Simulation summary

Q: What does r2SCAN give for In3CoLa3Si2 (space group #189)?
A: The energy above the convex hull is 106 meV atom⁻¹, the crystal binding energy relative to isolated atoms is 4.27 eV atom⁻¹, the DOS(EF) is 0.30 per eV per atom, the unrenormalised electronic heat capacity coefficient is 6.39 mJ/(mol K²) and the crystallographic density Dx is 6.74 g/cm^3.

Task: estimate the r²SCAN+rVV10 result for AgCa3P (space group #62).
Answer: energy above the convex hull 71 meV atom⁻¹, crystal binding energy relative to isolated atoms 3.40 eV atom⁻¹, DOS(EF) 0.54 per eV per atom, unrenormalised electronic heat capacity coefficient 6.35 mJ/(mol K²) and crystallographic density Dx 3.14 g/cm^3

Task: estimate the r²SCAN+U result for Fe3MnSr4O12 (space group #229).
Answer: energy above the convex hull 13 meV atom⁻¹, DOS(EF) 0.16 per eV per atom, unrenormalised electronic heat capacity coefficient 7.4 mJ/(mol K²) and crystallographic density Dx 5.59 g/cm^3

Task: estimate the r2SCAN result for WMoRh4 (space group C2/m).
Answer: energy above the convex hull 81 meV atom⁻¹, crystal binding energy relative to isolated atoms 6.07 eV atom⁻¹, DOS(EF) 1.01 per eV per atom, unrenormalised electronic heat capacity coefficient 14.28 mJ/(mol K²), crystallographic density Dx 13.39 g/cm^3 and formation energy with SOC -0.174 eV atom⁻¹

Q: What does r2SCAN give for Al4ZnCa3 (space group #59)?
A: The energy above the convex hull is 49 meV atom⁻¹, the crystal binding energy relative to isolated atoms is 3.06 eV atom⁻¹, the DOS(EF) is 0.23 per eV per atom, the unrenormalised electronic heat capacity coefficient is 4.40 mJ/(mol K²) and the crystallographic density Dx is 2.47 g/cm^3.

Q: What does r2SCAN give for SnAlPt2Ca (space group #129)?
A: The energy above the convex hull is 119 meV atom⁻¹, the crystal binding energy relative to isolated atoms is 4.98 eV atom⁻¹, the DOS(EF) is 0.53 per eV per atom, the unrenormalised electronic heat capacity coefficient is 6.25 mJ/(mol K²), the crystallographic density Dx is 9.45 g/cm^3 and the formation energy with SOC is -0.903 eV atom⁻¹.

Q: What does r2SCAN give for Ni18Sc6Ge11 (space group #71)?
A: The energy above the convex hull is 0.0 meV atom⁻¹, the crystal binding energy relative to isolated atoms is 4.88 eV atom⁻¹, the DOS(EF) is 0.45 per eV per atom, the unrenormalised electronic heat capacity coefficient is 36.8 mJ/(mol K²) and the crystallographic density Dx is 7.67 g/cm^3.

Task: estimate the r²SCAN+rVV10 result for Ba2AgSb (space group Amm2).
Answer: energy above the convex hull 96 meV atom⁻¹, crystal binding energy relative to isolated atoms 3.42 eV atom⁻¹, DOS(EF) 0.07 per eV per atom, unrenormalised electronic heat capacity coefficient 0.68 mJ/(mol K²), crystallographic density Dx 5.64 g/cm^3 and formation energy with SOC -0.814 eV atom⁻¹

Q: What does r2SCAN give for Y2MgIr3Ga4 (space group P-4m2)?
A: The energy above the convex hull is 91 meV atom⁻¹, the crystal binding energy relative to isolated atoms is 4.98 eV atom⁻¹, the DOS(EF) is 0.51 per eV per atom, the unrenormalised electronic heat capacity coefficient is 12.0 mJ/(mol K²), the crystallographic density Dx is 9.61 g/cm^3 and the formation energy with SOC is -0.705 eV atom⁻¹.

Q: What does r2SCAN give for SnZr4C2As (space group #187)?
A: The energy above the convex hull is 31 meV atom⁻¹, the crystal binding energy relative to isolated atoms is 6.53 eV atom⁻¹, the DOS(EF) is 0.25 per eV per atom, the unrenormalised electronic heat capacity coefficient is 4.72 mJ/(mol K²), the crystallographic density Dx is 6.99 g/cm^3 and the formation energy with SOC is -1.016 eV atom⁻¹.

Task: estimate the r2SCAN result for AgCu2Y2 (space group #127).
Answer: energy above the convex hull 31 meV atom⁻¹, crystal binding energy relative to isolated atoms 4.02 eV atom⁻¹, DOS(EF) 0.85 per eV per atom, unrenormalised electronic heat capacity coefficient 9.95 mJ/(mol K²) and crystallographic density Dx 6.74 g/cm^3

Q: What does r2SCAN give for MnTi2Si2 (space group #71)?
A: The energy above the convex hull is 53 meV atom⁻¹, the crystal binding energy relative to isolated atoms is 5.05 eV atom⁻¹, the DOS(EF) is 0.29 per eV per atom, the unrenormalised electronic heat capacity coefficient is 3.45 mJ/(mol K²) and the crystallographic density Dx is 4.74 g/cm^3.

Task: estimate the r2SCAN result for InAu2Mg8 (space group #12).
Answer: energy above the convex hull 69 meV atom⁻¹, crystal binding energy relative to isolated atoms 2.37 eV atom⁻¹, DOS(EF) 0.39 per eV per atom, unrenormalised electronic heat capacity coefficient 10.2 mJ/(mol K²), crystallographic density Dx 4.85 g/cm^3 and formation energy with SOC -0.296 eV atom⁻¹

Q: What does r2SCAN give for SnPd2Tb (space group #225) (remark: 4f levels left out)?
A: The energy above the convex hull is 22 meV atom⁻¹, the DOS(EF) is 0.48 per eV per atom, the unrenormalised electronic heat capacity coefficient is 4.56 mJ/(mol K²), the crystallographic density Dx is 10.57 g/cm^3 and the formation energy with SOC is -0.894 eV atom⁻¹.

Q: What does r2SCAN give for Au4InGaSn2 (space group Imma)?
A: The energy above the convex hull is 79 meV atom⁻¹, the crystal binding energy relative to isolated atoms is 3.30 eV atom⁻¹, the DOS(EF) is 0.43 per eV per atom, the unrenormalised electronic heat capacity coefficient is 8.08 mJ/(mol K²), the crystallographic density Dx is 11.4 g/cm^3 and the formation energy with SOC is -0.114 eV atom⁻¹.

Q: What does r²SCAN+rVV10 give for NbTe3 (space group #11)?
A: The energy above the convex hull is 15 meV atom⁻¹, the crystal binding energy relative to isolated atoms is 4.00 eV atom⁻¹, the DOS(EF) is 0.22 per eV per atom, the unrenormalised electronic heat capacity coefficient is 2.04 mJ/(mol K²), the crystallographic density Dx is 7.16 g/cm^3 and the formation energy with SOC is -0.425 eV atom⁻¹.